Computed values

[r2SCAN] Be2Ba3O5 in P2_1/c, no. 14: energy separation between the two highest valence bands = 0.04 eV
[r2SCAN] PtCa2P in Amm2, no. 38: computed VBM–CBM gap = 0.0 eV